Computed values

compound; symmetry; functional; states at the Fermi level per eV per atom of its element (Ba 5d); states at the Fermi level per eV per atom of its element (Pd 4d); states at the Fermi level per eV per atom of its element (Pt 5d); states at the Fermi level per eV per atom of its element (Ga 4s); states at the Fermi level per eV per atom of its element (Ga 4p)
Ba2PdPtGa6; R-3m; DFT (r2SCAN); 0.23; 0.11; 0.20; 0.048; 0.17